DFT results

[DFT (r2SCAN)] Cu2CdGeSe2S2 (Fmm2), at 300 K: median free path (heat carriers) = 130 nm, median speed (heat carriers) = 2.2 km/s, median lifetime (heat carriers) = 61 ps
[DFT (r2SCAN)] Ba2InTaO6 (Fm-3m), at 600 K: median free path (heat carriers) = 5.5 nm, median speed (heat carriers) = 2.9 km/s, median lifetime (heat carriers) = 3.0 ps
[DFT (r2SCAN)] In2AlN3 (Cmc21), at 300 K: median free path (heat carriers) = 420 nm, median speed (heat carriers) = 3.3 km/s, median lifetime (heat carriers) = 120 ps
[DFT (r2SCAN)] TbS2 (P21/c), at 300 K: median free path (heat carriers) = 20 nm, median speed (heat carriers) = 2.4 km/s, median lifetime (heat carriers) = 8.4 ps
[DFT (r2SCAN)] Na2Mg2P3O9N (P2_13), for T = 600 K: median free path (heat carriers) = 11 nm, median speed (heat carriers) = 3.6 km/s, median lifetime (heat carriers) = 2.7 ps
[r2SCAN+rVV10] AgSe2O5 (C2/c), for T = 300 K: median free path (heat carriers) = 16 nm, median speed (heat carriers) = 1.7 km/s, median lifetime (heat carriers) = 8.5 ps
[r2SCAN+rVV10] BaSnS2 (Pm), at 300 K: median free path (heat carriers) = 17 nm, median speed (heat carriers) = 2.0 km/s, median lifetime (heat carriers) = 8.9 ps
[DFT (r2SCAN)] TaNi3 (Pmmn), at 300 K: median free path (heat carriers) = 21 nm, median speed (heat carriers) = 2.4 km/s, median lifetime (heat carriers) = 8.7 ps
[DFT (r2SCAN)] HfPN3 (C2/c), for T = 600 K: median free path (heat carriers) = 13 nm, median speed (heat carriers) = 3.4 km/s, median lifetime (heat carriers) = 4.4 ps
[DFT (r2SCAN)] NaZr2(AsO4)3 (R-3c), for T = 300 K: median free path (heat carriers) = 5.5 nm, median speed (heat carriers) = 2.7 km/s, median lifetime (heat carriers) = 2.5 ps
[DFT (r2SCAN)] zinc scandium chromium sulfide (ZnScCrS4) (Imma), for T = 600 K: median free path (heat carriers) = 81 nm, median speed (heat carriers) = 3.2 km/s, median lifetime (heat carriers) = 18 ps
[DFT (r2SCAN)] Sr2GeO4 (P21/c), at 600 K: median free path (heat carriers) = 6.6 nm, median speed (heat carriers) = 2.6 km/s, median lifetime (heat carriers) = 2.1 ps
[r2SCAN+rVV10] Cs2Li2ThTe4 (C2/m), at 300 K: median free path (heat carriers) = 17 nm, median speed (heat carriers) = 1.4 km/s, median lifetime (heat carriers) = 12 ps
[DFT (r2SCAN)] Mg14CdZnO16 (P4/mmm), at 300 K: median free path (heat carriers) = 160 nm, median speed (heat carriers) = 5.3 km/s, median lifetime (heat carriers) = 37 ps
[DFT (r2SCAN)] aluminum chromium selenide (AlCr5Se8) (F-43m), for T = 600 K: median free path (heat carriers) = 70 nm, median speed (heat carriers) = 2.4 km/s, median lifetime (heat carriers) = 18 ps
[DFT (r2SCAN)] Nd4Si3S12 (R3c), for T = 300 K: median free path (heat carriers) = 4.7 nm, median speed (heat carriers) = 1.6 km/s, median lifetime (heat carriers) = 3.1 ps
[r2SCAN+rVV10] Cd4TeSeS2 (I-42m), for T = 300 K: median free path (heat carriers) = 120 nm, median speed (heat carriers) = 1.8 km/s, median lifetime (heat carriers) = 64 ps
[DFT (r2SCAN)] Tm2CuB4O10 (P2_1/c), for T = 300 K: median free path (heat carriers) = 74 nm, median speed (heat carriers) = 3.5 km/s, median lifetime (heat carriers) = 23 ps
[DFT (r2SCAN)] cesium rhodium fluoride (Cs3Rh2F9) (P6_3/mmc), for T = 300 K: median free path (heat carriers) = 9.5 nm, median speed (heat carriers) = 1.3 km/s, median lifetime (heat carriers) = 7.0 ps
[DFT (r2SCAN)] thallium tin oxide (Tl2SnO3) (Pnma), for T = 300 K: median free path (heat carriers) = 5.0 nm, median speed (heat carriers) = 1.6 km/s, median lifetime (heat carriers) = 1.8 ps
[DFT (r2SCAN)] magnesium cadmium zinc oxide (Mg2CdZnO4) (I-42m), for T = 600 K: median free path (heat carriers) = 25 nm, median speed (heat carriers) = 3.5 km/s, median lifetime (heat carriers) = 8.6 ps
[r2SCAN+U] MoO(SO4) (P-1), for T = 300 K: median free path (heat carriers) = 54 nm, median speed (heat carriers) = 4.1 km/s, median lifetime (heat carriers) = 11 ps
[r2SCAN+U] manganese vanadium oxide (Mn2VO6) (P4_2/mnm), for T = 300 K: median free path (heat carriers) = 69 nm, median speed (heat carriers) = 5.0 km/s, median lifetime (heat carriers) = 11 ps
[DFT (r2SCAN)] NaCrSeS (R3m), at 600 K: median free path (heat carriers) = 9.3 nm, median speed (heat carriers) = 2.6 km/s, median lifetime (heat carriers) = 3.3 ps